First-principles data

At the r²SCAN level, SrLa3Ir8 in #160 shows a mean Bader basin volume (Sr) of 15.4 Å³, a mean Bader basin volume (La) of 18.8 Å³ and a mean Bader basin volume (Ir) of 19.6 Å³.
At the r2SCAN+rVV10 level, SnClF in #62 shows a mean Bader basin volume (Sn) of 23.2 Å³, a mean Bader basin volume (Cl) of 29.5 Å³ and a mean Bader basin volume (F) of 13.4 Å³.
According to r²SCAN, La2Mg3Ag2 in #12 has a mean Bader basin volume (La) of 27.3 Å³, a mean Bader basin volume (Mg) of 18.6 Å³ and a mean Bader basin volume (Ag) of 37.0 Å³.
At the r²SCAN level, Nb3V in #63 shows a mean Bader basin volume (Nb) of 18.1 Å³ and a mean Bader basin volume (V) of 14.4 Å³.
At the r²SCAN level, RhAu5 in Amm2 shows a mean Bader basin volume (Rh) of 15.4 Å³ and a mean Bader basin volume (Au) of 17.3 Å³.
At the r2SCAN+rVV10 level, PTeSe3 in #14 shows a mean Bader basin volume (P) of 15.0 Å³, a mean Bader basin volume (Te) of 34.3 Å³ and a mean Bader basin volume (Se) of 32.2 Å³.
At the r²SCAN level, FeCo6Ni in Amm2 shows a mean Bader basin volume (Fe) of 10.3 Å³, a mean Bader basin volume (Co) of 10.8 Å³ and a mean Bader basin volume (Ni) of 11.1 Å³.
At the r²SCAN level, MgCrIr2 in #123 shows a mean Bader basin volume (Mg) of 4.8 Å³, a mean Bader basin volume (Cr) of 8.9 Å³ and a mean Bader basin volume (Ir) of 21.5 Å³.